Crystal, Symmetry, Case, Theory, Remark, Result
rhombohedral NbSb3(PO4)6, "R3, No. 146", -, r2SCAN meta-GGA, -, elastic constant (C15) -6.6 GPa
monoclinic CaAlSiO4F, "C2/c, No. 15", "O-site vacancy (V(O)), site 8f at 0.2 0.43 0.91", r2SCAN with HSE06 band edges, further charges may be stable, transition level above valence band (+2/0) 3.88 eV; transition level below conduction band (+2/0) 3.38 eV
monoclinic Tl3Mn2ScSe6, "C2/m, No. 12", -, r2SCAN meta-GGA, -, formation energy -0.91 eV/atom
orthorhombic Sc2Rh2In, "Immm, No. 71", -, r2SCAN meta-GGA, -, mean Bader charge (Sc) 1.56 e; mean Bader charge (Rh) -1.52 e; mean Bader charge (In) -0.07 e
NbCd2, P6/mmm, -, DFT (PBEsol), -, density of states within about 0.2 eV of the Fermi level 1.134 states/eV per atom; mean Fermi velocity 2.259 10⁵ m/s; shear modulus (Hill average) 47.36 GPa; Young's modulus (Hill average) 125.5 GPa; elastic constant C11 181.7 GPa; elastic constant C12 93.04 GPa
monoclinic Th2MgRuTl, "P21/m, No. 11", -, r2SCAN meta-GGA, -, mean Bader basin volume (Th) 27.2 Å³; mean Bader basin volume (Mg) 8.6 Å³; mean Bader basin volume (Ru) 27.3 Å³; mean Bader basin volume (Tl) 41.9 Å³
rhombohedral Nb3Sb(PO4)6, "R3, No. 146", -, r2SCAN meta-GGA, -, bulk modulus 54 GPa
Ca2SnO4, Imma, at 600 K, r2SCAN meta-GGA, -, lattice thermal conductivity within one 100 nm grain (a) 5.2 W/(m K); lattice thermal conductivity within one 100 nm grain (b) 3.8 W/(m K); lattice thermal conductivity within one 100 nm grain (c) 4.0 W/(m K)
alpha-alumina, "R-3c, No. 167", pair made of a substitutional N impurity at the O site and a substitutional Mg impurity at the Al site (N(O)–Mg(Al)), HSE06 hybrid DFT, Mg_Al–N_O(-2) is lower with its parts further apart, binding energy (positive if they attract) (Fermi level at mid-gap) -1.01 eV; binding energy (positive if they attract) (Fermi level at the conduction band's bottom) -1.01 eV
Ba3Mg3SbAs2H3, R3, -, N12, doubtful: it includes the strain energy of another functional's geometry, energy of mixing from BaMgAsH and BaMgSbH in the P3m1 structure 3.929 meV/atom
monoclinic Tl2CaBr8, "C2/m, No. 12", -, r2SCAN+rVV10, -, energy above hull 49 meV/atom; cohesive energy 2.70 eV/atom; density 4.77 g/cm³; formation energy with spin-orbit coupling -0.989 eV/atom
Bi2MoO6(110)/Cs2S(001) heterojunction, -, -, r2SCAN+rVV10 with HSE06 band edges, -, valence offset (film less substrate) -1.45 eV; conduction offset (film less substrate) -1.62 eV